Simulation summary

Q: What does DFT (r2SCAN) give for Ti2Mn2Pd2AlGe (P-4m2)?
A: The bulk modulus B is 188 GPa.

Task: estimate the DFT (r2SCAN) result for Sc2In4O9 (P-3c1).
Answer: bulk modulus B 181 GPa

Task: estimate the DFT (r2SCAN) result for orthorhombic GdCuZn2 (Cmcm, No. 63).
Answer: bulk modulus B 85 GPa

Q: What does r²SCAN+rVV10 give for CrTaSe4 (P2/m)?
A: The bulk modulus B is 34 GPa.

Q: What does PET-OMat-S (machine-learned potential) give for Sc2GeSe4 (P-1)?
A: The bulk modulus B is 46 GPa.

Q: What does hybrid DFT (HSE06) give for YScPd2 (Fm-3m)?
A: The bulk modulus B is 102 GPa.

Task: estimate the r²SCAN+rVV10 result for tetragonal C16H16 (P-4n2, No. 118).
Answer: bulk modulus B 14 GPa

Q: What does DFT-PBEsol give for orthorhombic Ti3ZnB4 (Pmmm, No. 47)?
A: The bulk modulus B is 205 GPa.

Task: estimate the DFT (r2SCAN) result for trigonal IrCuSn2 (P-3m1, No. 164).
Answer: bulk modulus B 115 GPa

Task: estimate the DFT (r2SCAN) result for tetragonal YRh2Ge2 (I4/mmm, No. 139).
Answer: bulk modulus B 145 GPa

Q: What does hybrid DFT (HSE06) give for trigonal K3ClBr2 (P-3m1, No. 164)?
A: The bulk modulus B is 15 GPa.

Q: What does r²SCAN+rVV10 give for ReTe2Cl12 (P-1)?
A: The bulk modulus B is 15 GPa.

Q: What does PET-OMAD-S (machine-learned potential) give for B1 YSb?
A: The bulk modulus B is 68 GPa.
Measurements on it find a bulk modulus of 58 GPa.

Q: What does DFT (r2SCAN) give for tetragonal K2HgSnSe4 (I-42m, No. 121)?
A: The bulk modulus B is 23 GPa.

Task: estimate the r²SCAN+U result for triclinic NiRhBO5 (P-1, No. 2).
Answer: bulk modulus B 172 GPa

Task: estimate the PET-OMat-S (machine-learned potential) result for NbCr3C4 (Pm-3m).
Answer: bulk modulus B 177 GPa

Q: What does DFT-PBEsol give for tetragonal TaNbMo2 (P4/mmm, No. 123)?
A: The bulk modulus B is 240 GPa.

Q: What does GFN1-xTB (tight binding) give for tetragonal Ag8Ga (I4/mmm, No. 139)?
A: The bulk modulus B is 98 GPa.

Task: estimate the DFT-PBEsol result for Sn3Se2Te (C2/c).
Answer: bulk modulus B 52 GPa

Task: estimate the r²SCAN+rVV10 result for monoclinic K2Re3S6 (C2/c, No. 15).
Answer: bulk modulus B 45 GPa

Q: What does Stillinger-Weber (force field) give for trigonal CdHg2SeTe2 (P3m1, No. 156)?
A: The bulk modulus B is 45 GPa.

Q: What does r²SCAN+rVV10 give for triclinic Nd(NH2SO3)3·2H2O (P-1, No. 2)?
A: The bulk modulus B is 29 GPa.

Q: What does DFT (r2SCAN) give for tetragonal TiMo2B2 (P4/mbm, No. 127)?
A: The bulk modulus B is 280 GPa.

Q: What does MACE-MPA-0 (machine-learned potential) give for rhombohedral LuCdPO (R-3m, No. 166)?
A: The bulk modulus B is 113 GPa.